Calculated properties

We ran r²SCAN on tetragonal Hg2GeSiP4 (I-4, No. 82) and found that its heat of formation is -0.07 eV/atom. We ran G0W0 from r²SCAN on monoclinic Mn3Ga2O8 (manganese gallium oxide) (C2/m, No. 12) (start: r²SCAN) and found that its G0W0 quasiparticle band gap (r2SCAN starting point) is 2.68 eV, its smallest direct QP gap between same-spin bands from single-shot GW on r2SCAN is 2.73 eV, its spin splitting of the conduction band edge (r2SCAN+G0W0) is 0.00 eV and its valence band edge spin splitting (G0W0 on r2SCAN) is 0.00 eV. We ran PBE0-1/3 on tetragonal SrMgAsBr (P4/nmm, No. 129) (fixed BaMgAsBr cell) and found that its calculated direct gap Eg,dir is 3.048 eV. We ran r²SCAN and HSE06 on triclinic Sr3Fe3N5 (strontium iron nitride) (P-1, No. 2) and found that its maximum polar-mode LO frequency ωLO is 710 cm^-1. When zinc-blende cadmium(II) sulfide (F-43m, No. 216) is calculated with r²SCAN, the average total dielectric constant (electronic + ionic) is 9.1, the average polar optical phonon energy ħω_po is 36 meV and the ⟨ħω_ph⟩ is 21 meV. Measurements on CdS (P63mc) find a static permittivity of 8.9 (300 K). When Sillén-type BaBiO2Br is calculated with r²SCAN, the electron band mass is 0.80 m_0. When Fm-3m Pt(111) on Fm-3m ThN(111) is calculated with r²SCAN+rVV10, the interface separation energy is 5.58 J/m2, the shortest distance across the interface is 2.75 Å and the work function difference (film minus the substrate) is 2.17 eV. When rhombohedral AlN (aluminium nitride) (R3m, No. 160) is calculated with r²SCAN, the one-dimensional rms displacement of Al atoms at 0 K is 0.041 Å and the one-dimensional rms displacement of N atoms at 0 K is 0.047 Å.